DFT results

Mg2 O3 Zn1 [P-3m1]; HSE; calculated smallest direct gap: 4.97 eV
potassium binoxalate [P2_1/c]; HSE; calculated smallest direct gap: 4.74 eV; calculated band gap including spin-orbit coupling: 4.67 eV
Ag2 S4 Te1 Tl2 [C2/m]; HSE; calculated smallest direct gap: 0.87 eV; calculated band gap including spin-orbit coupling: 0.50 eV; calculated SOC-corrected minimum direct gap: 0.84 eV
I3 Pr3 Ru1 [P2_1/m]; HSE (remark: 4f levels left out); calculated smallest direct gap: 0.38 eV
Ge1 H6 Ni1 O6 [P2_1]; r2SCAN+U; calculated smallest direct gap: 4.02 eV; calculated band gap including spin-orbit coupling: 3.97 eV
Eu1 K3 O7 Si2 [P6_3/mmc]; HSE; calculated smallest direct gap: 3.51 eV
ilmenite (iron(II) titanate), structure optimized with r2SCAN+U; r2SCAN0; calculated smallest direct gap: 3.54 eV
Ba1 H1 Lu1 O2 [P3_221]; HSE; calculated smallest direct gap: 5.40 eV; calculated band gap including spin-orbit coupling: 5.16 eV